Computed values

Within DFT-r2SCAN, YSiF7 in P21 (remark: signs depend on the cell's orientation) is found to have an electrons' part of the Pockels coefficient (r12) of -0.10 pm/V, an electrons' part of the Pockels coefficient (r32) of -0.05 pm/V, an electrons' part of the Pockels coefficient (r52) of -0.09 pm/V, an electrons' part of the Pockels coefficient (r61) of -0.10 pm/V, an electrons' part of the Pockels coefficient (r43) of -0.05 pm/V and an electrons' part of the Pockels coefficient (r63) of -0.09 pm/V. HfTa6Sn6 in P6/mmm was studied in DFT-r2SCAN, where its elastic constant (C11) equals 274 GPa, its elastic constant (C12) equals 92.0 GPa, its elastic constant (C13) equals 51.6 GPa, its elastic constant (C33) equals 235 GPa and its elastic constant (C44) equals 73.3 GPa.